We ran DFT-r2SCAN on AgZnSbTe4 (I-4, tetragonal) and found that its volume of the conventional unit cell is 477.7 Å³ and its number of formula units Z is 2. We ran PBE+D3(BJ) on PbFCl-type BaFI and found that its volume of the conventional unit cell is 176.1 Å³ and its number of atoms in the cell is 6. We ran r2SCAN+U on FeNbF6 (P-1, triclinic) and found that its volume of the conventional unit cell is 113.9 Å³ and its number of formula units Z is 1. We ran EAM (force field) on FeCo9Pd2 (P3m1, trigonal) and found that its volume of the conventional unit cell (12 atoms) is 142.8 Å³ and its volume per atom is 11.90 Å³. We ran DFT-r2SCAN on MnP-type MoAs (Pnma, orthorhombic) and found that its volume of the conventional unit cell (8 atoms) is 130.5 Å³. When HgZnSSe (P63mc, hexagonal) is calculated with vdW-DF-C09, the volume of the conventional unit cell is 195.5 Å³ and the number of formula units Z is 2. When Pb2CdUO6 (P21/c) is calculated with DFT-r2SCAN, the volume of the conventional unit cell is 308.0 Å³, the number of formula units Z is 2 and the volume per atom is 15.40 Å³. We ran MACE-MPA-0 (machine-learned potential) on Nb2MoCu (P4/mmm, tetragonal) and found that its volume of the conventional unit cell is 63.92 Å³ and its number of formula units Z is 1. When CaF2 (Pnnm) is calculated with MS-PBEl, the volume of the conventional unit cell (Z = 2) is 100.9 Å³. We ran DFT-r2SCAN on RaSi6ON8 (Imm2, orthorhombic) and found that its volume of the conventional unit cell is 384.6 Å³, its number of atoms in the cell is 32 and its volume per atom is 12.02 Å³. When Li2Ag2SeS (Pm) is calculated with MS1, the volume of the conventional unit cell is 112.5 Å³, the number of formula units Z is 1 and the volume per atom is 18.76 Å³. When Hf2NbIn (Cmcm, orthorhombic) is calculated with r2SCAN+SOC, the volume of the conventional unit cell (16 atoms) is 329.3 Å³.